First-principles data

When an O interstitial (O_i) in monoclinic Ca2Ge3O8 (C2/m) is calculated with r2SCAN with HSE06 band edges, the zero-phonon line for hole capture in charge state -2 is 3.20 eV, the reorganization energy for hole capture by the q = -2 defect is 1.40 eV, the average phonon energy for hole capture in charge state -2 is 45 meV, the lower bound on the Huang–Rhys factor S for hole capture in charge state -2 is 31.2, the classical energy barrier for hole capture by multiphonon emission at charge -2 is 0.58 eV and the peak photon energy emitted if hole capture by the -2 charge state is radiative is 1.80 eV.

We ran r²SCAN on rhombohedral ordered In0.2Ga0.8P (R3m) (-2% uniaxial strain along [0001]) and found that its theoretical band gap is 1.40 eV.